DFT results

Within DFT-r2SCAN, Ga₂InBa in Pnma, orthorhombic is found to have a bulk resistivity times mean free path along the axis where the product is largest of 53.8 ×10⁻¹⁶ Ω m².
Within DFT-r2SCAN, CrB4 in Immm is found to have a bulk resistivity times mean free path along the axis where the product is largest of 98.1 ×10⁻¹⁶ Ω m².